Calculated properties

triclinic Re3Ti5Ca8O24 (space group P-1, #2)
functional: r2SCAN+U
formation energy: -3.06 eV/atom

rhombohedral PbBaF6 (space group R-3, #148), holes
functional: HSE06 + spin-orbit coupling
remark: The holes are so heavy that they may hop rather than move in bands, which the calculation assumes
Seebeck coefficient at 300 K (doping 1e+18 per cm³): 799 μV/K
Seebeck coefficient at 300 K (doping 1e+19 per cm³): 601 μV/K
Seebeck coefficient at 300 K (doping 1e+20 per cm³): 403 μV/K
Seebeck coefficient at 300 K (doping 1e+21 per cm³): 207 μV/K

MgAg6Ga4 (space group P-6m2)
functional: DFT (r2SCAN)
resistivity times mean free path along worst axis: 12.6 ×10⁻¹⁶ Ω m²

rhombohedral SnGeTe2 (space group R-3m, #166)
functional: r2SCAN+rVV10
mean Bader charge (Sn): 0.68 e
mean Bader charge (Ge): 0.45 e
mean Bader charge (Te): -0.56 e

orthorhombic BiCo2Sc6 (space group Immm, #71)
functional: DFT (r2SCAN)
mean Bader charge (Sc): 1.13 e
mean Bader charge (Co): -2.39 e
mean Bader charge (Bi): -1.98 e

monoclinic VRbOF4 (space group P21/c, #14)
functional: hybrid DFT (HSE06)
calculated least direct gap: 5.44 eV
calculated band gap with spin-orbit coupling: 5.44 eV

trigonal HfAgKCl6 (space group P-31c, #163)
functional: hybrid DFT (HSE06)
calculated least direct gap: 4.45 eV
calculated band gap with spin-orbit coupling: 4.39 eV
calculated least direct gap with spin-orbit coupling: 4.39 eV

SrIn2S4 (space group Fddd), In vacancy, site 32h at 0.09 0 0.95, in the growth that favours it most
functional: r2SCAN+rVV10 with HSE06 band edges
remark: further charges may be stable
formation energy with Fermi level at valence band top (charge +3): -0.27 eV
formation energy with Fermi level at valence band top (charge +2): 0.20 eV
formation energy with Fermi level at valence band top (charge +1): 0.78 eV
formation energy with Fermi level at valence band top (charge -1): 3.81 eV
formation energy with Fermi level at valence band top (charge -2): 5.86 eV
formation energy with Fermi level at valence band top (charge -3): 7.97 eV

TmCrGe (space group I4/mmm)
functional: DFT (r2SCAN)
density: 8.39 g/cm³
energy above competing phases: 1 meV/atom
states at Fermi level: 0.34 per eV per atom

hexagonal PtTmP (space group P-6m2, #187)
functional: PET-OMat-S (machine-learned potential)
formation energy: -1.34 eV/atom

Na(110) on Mg-ended KMgF3(001) (cubic perovskite structure)
functional: r2SCAN+rVV10
spacing: 2.39 Å

triclinic NbIn2O5 (space group P1, #1)
functional: DFT (r2SCAN)
density: 6.08 g/cm³
energy above competing phases: 50 meV/atom
cohesive energy: 5.40 eV/atom

lutetium monosilicide/silicon(110) metal-semiconductor junction
functional: DFT (r2SCAN)
interface energy: 0.90 J/m²

monoclinic ThB4O8 (space group C2/c, #15)
functional: DFT (r2SCAN)
hole mass (at 19° from a): 1.6 m_e
hole mass (at 19° from the normal to the ab plane): 4.6 m_e
hole mass (along b): 11 m_e

monoclinic AuLa2P2O (space group C2/m, #12), electrons
functional: r2SCAN + spin-orbit coupling
remark: The undoped crystal's own electrons and holes change the coefficient by 10 μV/K or more up to 10¹⁹ per cm³ at 300 K, up to 10²⁰ at 600 K and up to 10²⁰ at 900 K, and the second set's often at heavier doping and lower temperature too. Those values hang on the gap, and on giving electrons and holes the same relaxation time. r2SCAN usually makes a gap too narrow. HSE06 gives these bands a gap of 0.18 eV
Seebeck coefficient at 900 K (doping 1e+18 per cm³): -17 μV/K
Seebeck coefficient at 900 K (doping 1e+19 per cm³): -23 μV/K
Seebeck coefficient at 900 K (doping 1e+20 per cm³): -77 μV/K
Seebeck coefficient at 900 K (doping 1e+21 per cm³): -89 μV/K

tetragonal ZnCo2MnN (space group P4/mmm, #123)
functional: DFT (r2SCAN)
shear modulus: 87.5 GPa
Young's modulus: 225 GPa
Poisson ratio: 0.29
density: 7.68 g/cm³
hydrostatic bulk modulus: 178 GPa
universal anisotropy index: 0.58

orthorhombic NaSCN (space group Pnma, #62)
functional: DFT (r2SCAN)
elastic constant (C44): 4.3 GPa
elastic constant (C55): 11.6 GPa
elastic constant (C66): 7.5 GPa

hexagonal Mg2Ba2Sb2O (space group P63/mmc, #194)
functional: r2SCAN+rVV10
formation energy: -1.62 eV/atom

NASICON-type RbSn2P3O12, antimony substituting for tin, 6c site at fractional coordinates (0, 0, 0.34), growth optimized for forming this defect
functional: r2SCAN with HSE06 band edges
formation energy with Fermi level at valence band top (charge +1): -2.96 eV
formation energy with Fermi level at valence band top (charge -1): 4.80 eV

Li2BeSnTe4 (space group Pm)
functional: r2SCAN+rVV10
volume: 27.2 Å³/atom

cubic AuNi4Lu (space group F-43m, #216)
functional: DFT (r2SCAN)
electrons per atom (filled shells, Au 5d): 9.6
band centre from the Fermi level (filled shells, Au 5d): -4.79 eV

rhombohedral Co2Mn3 (space group R-3m, #166)
functional: DFT (r2SCAN)
largest atomic moment: 3.41 μB
magnetisation: 0.00 T
size of the spin polarisation at Fermi level: 0.00 %
lead of parallel spins over the best other order: -64 meV per magnetic atom

Nb2Sb2S7 (space group Imm2)
functional: r2SCAN+rVV10
electron density of states mass: 0.97 m_e
effective density of conduction states at 300 K: 2.4e+19 per cm³
distance to the next conduction band: 0.83 eV
hole mass: 3.3 m_e
hole density of states mass: 6.1 m_e
effective density of valence states at 300 K: 3.8e+20 per cm³

monoclinic HgCsAsSe3 (space group P21/c, #14)
functional: r2SCAN+rVV10
bulk modulus: 16 GPa

monoclinic Ta2MgC3 (space group C2/m, #12)
functional: DFT (r2SCAN)
formation energy: -0.35 eV/atom

rhombohedral Mn3ZnO7(10-14) surface (space group R-3, #148), outermost layer a half layer of O, subsurface O, a half layer of Zn, Mn, a half layer of O and Mn
functional: r2SCAN+U
calculated gap at face: 1.16 eV

In2Se5 (space group I4/m), at 300 K
functional: r2SCAN+rVV10
lattice thermal conductivity (a): 2.2 W/(m K)
lattice thermal conductivity (b): 2.2 W/(m K)
lattice thermal conductivity (c): 3.0 W/(m K)

non-crystalline HfO2-Al2O3-ZrO2 (molar ratio 70.3:9.9:19.8)
functional: r2SCAN+rVV10
remark: a learned potential made the glass
Cahill-Pohl minimum thermal conductivity at 300 K: 1.0 W/(m K)
Cahill-Pohl minimum thermal conductivity at high temperature: 1.2 W/(m K)
longitudinal speed of sound: 5.26 km/s
transverse speed of sound: 2.78 km/s

non-crystalline Hf33.33O66.67, interstitial platinum atom
functional: hybrid DFT (HSE06)
remark: this method failed its lab check; a learned potential made the glass
standard deviation over sites of the transition level above valence band (+4/+3): 0.54 eV
standard deviation over sites of the transition level above valence band (+3/+2): 0.13 eV
standard deviation over sites of the transition level above valence band (+2/+1): 0.31 eV
standard deviation over sites of the transition level above valence band (+1/0): 0.27 eV
standard deviation over sites of the transition level above valence band (0/-1): 0.23 eV
standard deviation over sites of the transition level above valence band (+4/+2): 0.29 eV

Mg3Co2In7 (space group C2/c)
functional: DFT (r2SCAN)
calculated band gap: 0.00 eV

tetragonal Ga4SiSb2Te (space group I-42m, #121)
functional: HSE06+D3
calculated band gap: 1.09 eV

cubic AgCu4Ho (space group F-43m, #216)
functional: DFT (r2SCAN)
elastic constant (C11): 183 GPa
elastic constant (C12): 92.8 GPa
elastic constant (C44): 42.8 GPa